| compound | symmetry | method | remark | result |
|---|---|---|---|---|
| SmRh₃C | Pm3̄m | HSE06 hybrid DFT | other calculations of this phase find no net moment | net moment 5.11 μB per formula unit |
| BaNiZnF6 | P312 | PBEsol+U | another spin order may be lower | magnetic moment per formula unit 2.00 μB |